Computed values

[DFT-PBEsol] Cs2SiF6 (Fm-3m): conventional cell volume = 689.6 Å³, number of atoms in the cell = 36, volume per atom = 19.16 Å³
[PBEsol+SOC] Mg3CdTe4 (P-4m2): conventional cell volume (8 atoms) = 268.7 Å³